DFT results

r²SCAN+rVV10 gives CsEuAsS3 (P21/c) an elastic constant (C44) of 14.9 GPa, an elastic constant (C55) of 10.0 GPa, an elastic constant (C66) of 14.2 GPa, an elastic constant (C15) of -2.2 GPa, an elastic constant (C25) of 1.3 GPa and an elastic constant (C35) of -6.0 GPa.
DFT (r2SCAN) gives cubic YRh2Al (Fm-3m) an elastic constant (C11) of 253 GPa, an elastic constant (C12) of 101 GPa and an elastic constant (C44) of 45.7 GPa.
DFT (r2SCAN) predicts that hexagonal ScZnIn (P63mc) has an elastic constant (C11) of 160 GPa, an elastic constant (C12) of 57.3 GPa, an elastic constant (C13) of 37.5 GPa, an elastic constant (C33) of 123 GPa and an elastic constant (C44) of 63.5 GPa.
r²SCAN+rVV10 predicts that Ag2HgSnS4 (Pmn21) has an elastic constant (C11) of 73.4 GPa, an elastic constant (C12) of 48.8 GPa, an elastic constant (C13) of 44.1 GPa, an elastic constant (C22) of 75.0 GPa, an elastic constant (C23) of 51.5 GPa and an elastic constant (C33) of 95.3 GPa.